Calculated properties

1. orthorhombic Sc$_{4}$AgS$_{2}$ [Cmcm, #63]: DFT-r2SCAN bulk modulus 90 GPa
2. tetragonal ScPt$_{5}$Si [P4/mmm, #123]: DFT-PBEsol bulk modulus 229 GPa
3. tetragonal La$_{2}$ZnO$_{2}$ [I4/mmm, #139]: SevenNet-l3i5 (machine-learned potential) bulk modulus 41 GPa
4. monoclinic LaY$_{2}$Ni$_{4}$Zn$_{2}$ [C2/m, #12]: DFT-r2SCAN bulk modulus 94 GPa